DFT results

tetragonal NiPdS2 (P-4m2) | DFT (r2SCAN) | unit cell volume (8 atoms): 137.3 Å³
orthorhombic Sc2Al2AsS3 (Imm2) | r2SCAN+rVV10 | unit cell volume: 289.3 Å³ | number of formula units Z: 2
cubic CsTlCl3 (Fm-3m) | DFT (LDA) | unit cell volume: 1264 Å³ | number of atoms in the cell: 40 | volume per atom: 31.59 Å³
rhombohedral In3Al2P3As2 (R3m) | PET-OMat-S (machine-learned potential) | unit cell volume (hexagonal axes): 757.1 Å³ | number of formula units Z: 3 | volume per atom: 25.24 Å³
wurtzite CdTe (P63mc) | DFT (PBEsol) | unit cell volume (Z = 2): 135.6 Å³
tetragonal Rb2Sr(O2)2Ne (I-42d) | DFT (r2SCAN) | unit cell volume (32 atoms): 567.0 Å³
TiP-type HfAs (P63/mmc) | DFT (r2SCAN) | unit cell volume: 158.1 Å³ | number of atoms in the cell: 8
orthorhombic ZrTaZn (Imma) | DFT (LDA) | unit cell volume (12 atoms): 212.1 Å³
monoclinic HgMg2S2Se (Cm) | PET-OMAD-S (machine-learned potential) | unit cell volume: 294.5 Å³ | number of atoms in the cell: 12
monoclinic SnGeO3 (P21/c) | r2SCAN+rVV10 | unit cell volume: 345.9 Å³ | number of formula units Z: 4
triclinic C18H14N4O6Zn (P-1) | r2SCAN+rVV10 | unit cell volume (Z = 1): 398.2 Å³
tetragonal CrPd5P (P4/mmm) | MACE-MPA-0 (machine-learned potential) | unit cell volume (7 atoms): 106.8 Å³
SrCaBr2 (R-3m) | hybrid DFT (HSE06) | unit cell volume (hexagonal axes): 529.4 Å³ | number of formula units Z: 3
monoclinic Ti2IrAl5 (C2/m) | DFT (PBEsol) | unit cell volume (16 atoms): 242.9 Å³
trigonal HgGeS (P3m1) | rVV10 | unit cell volume: 79.39 Å³ | number of formula units Z: 1 | volume per atom: 26.46 Å³
monoclinic Fe3Ga4 (C2/m) | DFT (r2SCAN) | unit cell volume: 575.4 Å³ | number of atoms in the cell: 42 | volume per atom: 13.70 Å³